First-principles data

Sc2CrMn3 (space group P63/mmc) was studied in r2SCAN, where its Sc 3d partial density of states at the Fermi level per eV per Sc atom equals 1.12, its Cr 3d partial density of states at the Fermi level per eV per Cr atom equals 0.53 and its Mn 3d partial density of states at the Fermi level per eV per Mn atom equals 0.55. Within r2SCAN, HfZrSbAs (space group P-3m1) is found to have a Hf 5d partial density of states at the Fermi level per eV per Hf atom of 0.47, a Zr 4d partial density of states at the Fermi level per eV per Zr atom of 0.45, a Sb 5s partial density of states at the Fermi level per eV per Sb atom of 0.005, a Sb 5p partial density of states at the Fermi level per eV per Sb atom of 0.035, an As 4s partial density of states at the Fermi level per eV per As atom of 0.001 and an As 4p partial density of states at the Fermi level per eV per As atom of 0.023. La2Rh3ZnGe4 (space group P-4m2) was studied in r2SCAN, where its La 5d partial density of states at the Fermi level per eV per La atom equals 0.64, its La 4f partial density of states at the Fermi level per eV per La atom equals 0.084, its Rh 4d partial density of states at the Fermi level per eV per Rh atom equals 0.59, its Zn 3d partial density of states at the Fermi level per eV per Zn atom equals 0.017, its Ge 4s partial density of states at the Fermi level per eV per Ge atom equals 0.027 and its Ge 4p partial density of states at the Fermi level per eV per Ge atom equals 0.44. Within r2SCAN, Ba$_{3}$RhAg$_{2}$ (space group Pnma) is found to have a Ba 5d partial density of states at the Fermi level per eV per Ba atom of 0.69, a Rh 4d partial density of states at the Fermi level per eV per Rh atom of 0.44 and an Ag 4d partial density of states at the Fermi level per eV per Ag atom of 0.034. HfCrAl$_{4}$ (space group Pmma) was studied in r2SCAN, where its Hf 5d partial density of states at the Fermi level per eV per Hf atom equals 0.45, its Cr 3d partial density of states at the Fermi level per eV per Cr atom equals 0.92 and its Al 3p partial density of states at the Fermi level per eV per Al atom equals 0.17. SrAg$_{5}$Ge$_{2}$ (space group Immm) was studied in r2SCAN, where its Sr 4d partial density of states at the Fermi level per eV per Sr atom equals 0.39, its Ag 4d partial density of states at the Fermi level per eV per Ag atom equals 0.060, its Ge 4s partial density of states at the Fermi level per eV per Ge atom equals 0.038 and its Ge 4p partial density of states at the Fermi level per eV per Ge atom equals 0.57. Within r2SCAN+rVV10, Ti$_{4}$GeTe$_{8}$ (space group R3m) is found to have a Ti 3d partial density of states at the Fermi level per eV per Ti atom of 0.92, a Ge 4s partial density of states at the Fermi level per eV per Ge atom of 0.13, a Ge 4p partial density of states at the Fermi level per eV per Ge atom of 0.18, a Te 5s partial density of states at the Fermi level per eV per Te atom of 0.011 and a Te 5p partial density of states at the Fermi level per eV per Te atom of 0.097. Within r2SCAN, HfIrPdGa (space group I-4m2) is found to have a Hf 5d partial density of states at the Fermi level per eV per Hf atom of 0.20, an Ir 5d partial density of states at the Fermi level per eV per Ir atom of 0.12, a Pd 4d partial density of states at the Fermi level per eV per Pd atom of 0.12, a Ga 4s partial density of states at the Fermi level per eV per Ga atom of 0.009 and a Ga 4p partial density of states at the Fermi level per eV per Ga atom of 0.10. Within r2SCAN, LaIrGeO (space group P4/nmm) is found to have a La 5d partial density of states at the Fermi level per eV per La atom of 0.072, a La 4f partial density of states at the Fermi level per eV per La atom of 0.018, an Ir 5d partial density of states at the Fermi level per eV per Ir atom of 0.28, a Ge 4s partial density of states at the Fermi level per eV per Ge atom of 0.031, a Ge 4p partial density of states at the Fermi level per eV per Ge atom of 0.22 and an O 2p partial density of states at the Fermi level per eV per O atom of 0.029. Tb6FeSb2 (space group P-62m) was studied in r2SCAN+rVV10, where its Tb 5d partial density of states at the Fermi level per eV per Tb atom equals 0.87, its Fe 3d partial density of states at the Fermi level per eV per Fe atom equals 0.51, its Sb 5s partial density of states at the Fermi level per eV per Sb atom equals 0.012 and its Sb 5p partial density of states at the Fermi level per eV per Sb atom equals 0.13. Rh$_{5}$CuGa$_{4}$ (space group P4/mmm) was studied in r2SCAN, where its Rh 4d partial density of states at the Fermi level per eV per Rh atom equals 0.43, its Cu 3d partial density of states at the Fermi level per eV per Cu atom equals 0.28, its Ga 4s partial density of states at the Fermi level per eV per Ga atom equals 0.013 and its Ga 4p partial density of states at the Fermi level per eV per Ga atom equals 0.085. Ca$_{2}$Pt$_{2}$GaGe$_{3}$ (space group Cm) was studied in r2SCAN, where its Ca 3d partial density of states at the Fermi level per eV per Ca atom equals 0.25, its Pt 5d partial density of states at the Fermi level per eV per Pt atom equals 0.23, its Ga 4s partial density of states at the Fermi level per eV per Ga atom equals 0.11, its Ga 4p partial density of states at the Fermi level per eV per Ga atom equals 0.28, its Ge 4s partial density of states at the Fermi level per eV per Ge atom equals 0.079 and its Ge 4p partial density of states at the Fermi level per eV per Ge atom equals 0.32. Y$_{2}$Rh$_{3}$Ge$_{5}$ (space group Ibam) was studied in r2SCAN, where its Y 4d partial density of states at the Fermi level per eV per Y atom equals 0.50, its Rh 4d partial density of states at the Fermi level per eV per Rh atom equals 0.57, its Ge 4s partial density of states at the Fermi level per eV per Ge atom equals 0.044 and its Ge 4p partial density of states at the Fermi level per eV per Ge atom equals 0.29. Y$_{6}$As$_{2}$Te$_{3}$S (space group C2/m) was studied in r2SCAN+rVV10, where its Y 4d partial density of states at the Fermi level per eV per Y atom equals 0.55, its As 4s partial density of states at the Fermi level per eV per As atom equals 0.005, its As 4p partial density of states at the Fermi level per eV per As atom equals 0.051, its Te 5s partial density of states at the Fermi level per eV per Te atom equals 0.004, its Te 5p partial density of states at the Fermi level per eV per Te atom equals 0.072 and its S 3p partial density of states at the Fermi level per eV per S atom equals 0.044. Within r2SCAN, YRh$_{4}$Ag (space group F$\bar{4}$3m) is found to have an Y 4d partial density of states at the Fermi level per eV per Y atom of 0.23, a Rh 4d partial density of states at the Fermi level per eV per Rh atom of 1.43 and an Ag 4d partial density of states at the Fermi level per eV per Ag atom of 0.077. Within r2SCAN, Ba$_{2}$ZnSn (space group P2$_{1}$/m) is found to have a Ba 5d partial density of states at the Fermi level per eV per Ba atom of 0.17, a Zn 3d partial density of states at the Fermi level per eV per Zn atom of 0.001, a Sn 5s partial density of states at the Fermi level per eV per Sn atom of 0.007 and a Sn 5p partial density of states at the Fermi level per eV per Sn atom of 0.15. LaYAuZn (space group F$\bar{4}$3m) was studied in r2SCAN, where its La 5d partial density of states at the Fermi level per eV per La atom equals 0.88, its La 4f partial density of states at the Fermi level per eV per La atom equals 0.12, its Y 4d partial density of states at the Fermi level per eV per Y atom equals 0.61, its Au 5d partial density of states at the Fermi level per eV per Au atom equals 0.095 and its Zn 3d partial density of states at the Fermi level per eV per Zn atom equals 0.008. RbNp$_{2}$Cl$_{8}$ (space group P$\bar{1}$) was studied in r2SCAN+U, where its Np 6d partial density of states at the Fermi level per eV per Np atom equals 0.026, its Np 5f partial density of states at the Fermi level per eV per Np atom equals 2.22 and its Cl 3p partial density of states at the Fermi level per eV per Cl atom equals 0.051. Within r2SCAN, Sc$_{5}$AgGa$_{4}$ (space group P4/mmm) is found to have a Sc 3d partial density of states at the Fermi level per eV per Sc atom of 0.91, an Ag 4d partial density of states at the Fermi level per eV per Ag atom of 0.15, a Ga 4s partial density of states at the Fermi level per eV per Ga atom of 0.029 and a Ga 4p partial density of states at the Fermi level per eV per Ga atom of 0.19. Within r2SCAN, MgCoRhGa (space group F$\bar{4}$3m) is found to have a Co 3d partial density of states at the Fermi level per eV per Co atom of 0.39, a Rh 4d partial density of states at the Fermi level per eV per Rh atom of 0.22, a Ga 4s partial density of states at the Fermi level per eV per Ga atom of 0.035 and a Ga 4p partial density of states at the Fermi level per eV per Ga atom of 0.24. Y6Pt2C (space group P21/c) was studied in r2SCAN, where its Y 4d partial density of states at the Fermi level per eV per Y atom equals 1.06, its Pt 5d partial density of states at the Fermi level per eV per Pt atom equals 0.15 and its C 2p partial density of states at the Fermi level per eV per C atom equals 0.18. monoclinic Cs3Rb2US6 (space group C2/m) was studied in r2SCAN+rVV10, where its U 6d partial density of states at the Fermi level per eV per U atom equals 0.005, its U 5f partial density of states at the Fermi level per eV per U atom equals 0.031 and its S 3p partial density of states at the Fermi level per eV per S atom equals 1.56. Sc2MnNiGa4 (space group Amm2) was studied in r2SCAN, where its Sc 3d partial density of states at the Fermi level per eV per Sc atom equals 0.46, its Mn 3d partial density of states at the Fermi level per eV per Mn atom equals 0.44, its Ni 3d partial density of states at the Fermi level per eV per Ni atom equals 0.32, its Ga 4s partial density of states at the Fermi level per eV per Ga atom equals 0.019 and its Ga 4p partial density of states at the Fermi level per eV per Ga atom equals 0.15. Within r2SCAN, Zr$_{2}$Cu$_{2}$In (space group P4/mbm) is found to have a Zr 4d partial density of states at the Fermi level per eV per Zr atom of 1.16, a Cu 3d partial density of states at the Fermi level per eV per Cu atom of 0.18, an In 5s partial density of states at the Fermi level per eV per In atom of 0.019 and an In 5p partial density of states at the Fermi level per eV per In atom of 0.11. Within r2SCAN, Y$_{3}$V$_{2}$N$_{6}$ (space group I4/mmm) is found to have an Y 4d partial density of states at the Fermi level per eV per Y atom of 0.15, a V 3d partial density of states at the Fermi level per eV per V atom of 0.70 and a N 2p partial density of states at the Fermi level per eV per N atom of 0.062. Within r2SCAN, La2Au4InGa3 (space group P-4m2) is found to have a La 5d partial density of states at the Fermi level per eV per La atom of 1.03, a La 4f partial density of states at the Fermi level per eV per La atom of 0.11, an Au 5d partial density of states at the Fermi level per eV per Au atom of 0.13, an In 5s partial density of states at the Fermi level per eV per In atom of 0.035, an In 5p partial density of states at the Fermi level per eV per In atom of 0.42 and a Ga 4s partial density of states at the Fermi level per eV per Ga atom of 0.050. Cu$_{5}$Al (space group C2/m) was studied in r2SCAN, where its Cu 3d partial density of states at the Fermi level per eV per Cu atom equals 0.095 and its Al 3p partial density of states at the Fermi level per eV per Al atom equals 0.44. Within r2SCAN, pyrite-type osmium ditelluride is found to have an Os 5d partial density of states at the Fermi level per eV per Os atom of 0.032, a Te 5s partial density of states at the Fermi level per eV per Te atom of 0.00 and a Te 5p partial density of states at the Fermi level per eV per Te atom of 0.006. AlTa$_{4}$Se$_{8}$ (space group F$\bar{4}$3m) was studied in r2SCAN, where its Al 3p partial density of states at the Fermi level per eV per Al atom equals 0.099, its Ta 5d partial density of states at the Fermi level per eV per Ta atom equals 1.45 and its Se 4p partial density of states at the Fermi level per eV per Se atom equals 0.11. Within r2SCAN+rVV10, GeTeSe (space group Immm) is found to have a Ge 4s partial density of states at the Fermi level per eV per Ge atom of 0.077, a Ge 4p partial density of states at the Fermi level per eV per Ge atom of 0.031, a Te 5s partial density of states at the Fermi level per eV per Te atom of 0.002, a Te 5p partial density of states at the Fermi level per eV per Te atom of 0.47 and a Se 4p partial density of states at the Fermi level per eV per Se atom of 0.079. Sr8In3 (space group P-1) was studied in r2SCAN, where its Sr 4d partial density of states at the Fermi level per eV per Sr atom equals 0.19, its In 5s partial density of states at the Fermi level per eV per In atom equals 0.004 and its In 5p partial density of states at the Fermi level per eV per In atom equals 0.14. HfNi$_{4}$Au (space group F$\bar{4}$3m) was studied in r2SCAN, where its Hf 5d partial density of states at the Fermi level per eV per Hf atom equals 0.22, its Ni 3d partial density of states at the Fermi level per eV per Ni atom equals 0.76 and its Au 5d partial density of states at the Fermi level per eV per Au atom equals 0.055.